DFT results

Within r2SCAN, MgH₂Se₂O₈ (P2₁/c, #14) is found to have a phonon entropy Sph(50 K) of 21 J/(mol K), a phonon entropy Sph(100 K) of 65 J/(mol K), a phonon entropy Sph(200 K) of 153 J/(mol K), a phonon entropy Sph(298 K) of 228 J/(mol K), a phonon entropy Sph(600 K) of 395 J/(mol K) and a phonon entropy Sph(1000 K) of 541 J/(mol K).